Computed values

According to a model fitted to full electron-phonon transport (PBEsol, on bands fitted to HSE06's), RbInSe2 [I4/mcm] (carriers: electrons) has a peak directionally averaged thermoelectric power factor for electrons, predicted by a model fit to full matrix elements of 3.8 μW/(cm K²).